Simulation summary

ScTiNi (Pnma, No. 62); DFT (r2SCAN); reflectivity at 450 nm: 46 %; reflectivity at 550 nm: 47 %; reflectivity at 633 nm: 48 %; reflectivity at 650 nm: 49 %
lacunar spinel GaTi4S8, (111) facet, terminated by Ga over 4 S; DFT (r2SCAN); work function Φ: 5.36 eV
Rb2NaMnF6 (I4/mmm, No. 139); hybrid DFT (HSE06) (remark: the magnetic order is undecided); maximum local magnetic moment: 3.29 μ_B; magnetization: 0.30 T; energy advantage of parallel spin alignment over the best alternative arrangement: 0.0 meV per magnetic atom
amorphous Hf16.67O66.67Si16.67, electrons trapped by the film itself; hybrid DFT (HSE06) (remark: this method missed its lab check; a learned potential made the glass); σ of the vertical level E − EV over sites, q = -1 → 0: 0.26 eV; σ of the vertical level E − EV over sites, q = -2 → -1: 1.60 eV
NaAgF3 (P21/c, No. 14); DFT (r2SCAN); magnetic moment per atom: 0.00 Bohr magnetons per atom
chalcopyrite zinc tin diphosphide; vdW-DF2; G_iso: 34.1 GPa; Young's modulus of a randomly oriented polycrystal: 84.0 GPa; orientation-averaged Poisson's ratio: 0.230; C11: 82.8 GPa; C12: 36.3 GPa; C13: 36.0 GPa
Sr2Ca3O5 (P21/m, No. 11); DFT (r2SCAN); calculated band gap: 3.93 eV
FeAl (iron monoaluminide) (Cmmm, No. 65); DFT (r2SCAN); intraband plasma frequency: 2.40 eV; rms band velocity at the Fermi level: 3.02 ×10⁵ m/s; ρλ: 27.4 ×10⁻¹⁶ Ω m²; plasma frequency along the direction where it is lowest: 2.07 eV; Drude plasma energy (maximum over directions): 2.86 eV; electrical resistivity times electron mean free path (ρ·λ) for transport along the best axis: 20.1 ×10⁻¹⁶ Ω m²
Ca2(CO3)F2 (Pbcn, No. 60); DFT (r2SCAN); energy above the convex hull: 10 meV/atom; energy of cohesion: 5.86 eV per atom; crystal density: 3.17 g/cm3; vs measured: density = 3.1 g/cm³ (brenkite, specific gravity)
I41/amd Sn(110)/Fm-3m CrN(100) junction; r2SCAN+rVV10; shortest interfacial contact distance: 2.79 Å; interface dipole: 0.51 eV
BaZnO2 (barium zinc oxide) (P3121, No. 152), -3% strain along [1-100], no Poisson relaxation; DFT-PBEsol; lowest Γ-point phonon frequency excluding acoustic modes (imaginary reported as negative): 71.18 cm-1
CaCuScTeSe2 (Cmcm); DFT (r2SCAN); average volume per atom: 23.9 Å^3/atom